Computed values

intermetallic Ce2Pd4In5 (P21/m, #11) by r2SCAN -> density of states at the Fermi level 0.49 per eV per atom
copper zinc silicide (Cu2ZnSi) (R3m, #160) by r2SCAN -> density of states at the Fermi level 0.23 per eV per atom
intermetallic W4Mo4Cr (Fmmm, #69) by r2SCAN -> density of states at the Fermi level 0.47 per eV per atom
intermetallic MgGaAl3 (P21/m, #11) by r2SCAN -> density of states at the Fermi level 0.35 per eV per atom